Computed values

SG4 predicts that Pt2ZnAu in C2/c has a conventional cell volume (Z = 4) of 241.4 Å³ and a volume per atom of 15.09 Å³.

DFT (r2SCAN) predicts that RuNbBa2O6 in Fm-3m, cubic has a cell volume (Z = 4) of 538.4 Å³.

DFT (r2SCAN) predicts that Fe4NbTi in P-3m1, trigonal has a unit cell volume of 162.4 Å³ and a number of atoms in the cell of 12.

r²SCAN+rVV10 predicts that Zn2TiO4 in R-3 has a cell volume (hexagonal axes) of 1721 Å³, a number of atoms in the cell of 126 and a volume per atom of 13.66 Å³.